CsSnBO3 (space group P213) was studied in DFT (r2SCAN), where its m_e* equals 1.30 m_e.
SrCeCuSeS2 (space group Cmcm) was studied in DFT (r2SCAN), where its m_e* equals 1.00 m_e.
Within r²SCAN+D3(BJ), tetragonal Bi4Ti3O12 (remark: doubtful: two programs disagree under rev-vdW-DF2) is found to have a m_e* of 0.93 m_e.
Within r²SCAN+U, MnPtTeO6 (space group P-31c) is found to have a m_e* of 1.60 m_e.
BaGeTeO6 (space group P-6c2) was studied in DFT-PBEsol, where its m_e* equals 0.50 m_e.
Ga2AlP3 (space group Cm) (at 3 GPa) was studied in DFT-PBEsol (remark: doubtful), where its m_e* equals 0.28 m_e.
Ce2ThO6 (space group I4/mmm) was studied in DFT (r2SCAN), where its m_e* equals 16.00 m_e.
TlI-type SnS was studied in r²SCAN+rVV10, where its m_e* equals 0.22 m_e. Experimentally, SnS (Pnma) has an electron mass of 0.45 m_e (density-of-states, approximate).
ScInTe3 (space group Cmc21) was studied in SOGGA11, where its m_e* equals 0.49 m_e.
Within r²SCAN+rVV10, K2Tl3GaBr6 (space group C2/m) is found to have a m_e* of 0.45 m_e.
cubic PbTiO3 was studied in r²SCAN+rVV10 (remark: doubtful), where its m_e* equals 0.71 m_e.
Within DFT (r2SCAN), CuBS2 (space group P21) is found to have a m_e* of 0.93 m_e.
C22H24S2 (space group P-1) (under 2 GPa) was studied in r²SCAN+rVV10 (remark: doubtful: the result may owe much to the strain of another method's geometry), where its m_e* equals 4.20 m_e.
Within TPSS, CaSiTeO6 (space group P312) is found to have a m_e* of 0.54 m_e.
MnGa2I2Cl6 (space group C2/m) was studied in r²SCAN+U+rVV10, where its m_e* equals 0.61 m_e.
KNa3S2 (space group P-4m2) was studied in HLE16, where its m_e* equals 0.45 m_e.
ZnIn2SnO6 (space group R3) was studied in DFT (r2SCAN), where its m_e* equals 0.20 m_e.
HgCoV2O7 (space group C2) was studied in r²SCAN+U, where its m_e* equals 1.40 m_e.
Mg2SnI6 (space group C2/m) was studied in r²SCAN+rVV10, where its m_e* equals 0.79 m_e.
Ga2GeS (space group I-42d) was studied in BEEF-vdW (remark: doubtful: the gap is so narrow that the bands may be inverted), where its m_e* equals 0.03 m_e.
Within r²SCAN+U, Cs2RbCrOF5 (space group Fmm2) is found to have a m_e* of 7.30 m_e.
Within DFT (r2SCAN), Ag3Bi3GeS8 (space group R-3m) is found to have a m_e* of 0.81 m_e.
La3Al2RhO9 (space group P-3m1) was studied in DFT (r2SCAN), where its m_e* equals 1.30 m_e.
Within r²SCAN+rVV10, C6H15NO4 (space group P-3) is found to have a m_e* of 1.60 m_e.
Within DFT (r2SCAN), AcNpN3 (space group R-3c) is found to have a m_e* of 0.89 m_e.
Pb2SnS2Te (space group P-3m1) was studied in DFT (r2SCAN) (remark: doubtful), where its m_e* equals 0.14 m_e.
Hg3Se2F2 (space group I213) was studied in DFT (r2SCAN), where its m_e* equals 0.28 m_e.
Within WC, 3R β-CuCNS (-1.6% [11-20] uniaxial strain) is found to have a m_e* of 0.51 m_e.
Within DFT (r2SCAN), TlAg(SO4)2 (space group C2/m) is found to have a m_e* of 0.75 m_e.
KSnVSe4 (space group Pm) was studied in r²SCAN+rVV10, where its m_e* equals 1.10 m_e.
Within r²SCAN+U, FeBrO2 (space group P2/c) is found to have a m_e* of 2.20 m_e.
Within DFT (r2SCAN), Li6Np2O7 (space group P-1) is found to have a m_e* of 15.00 m_e.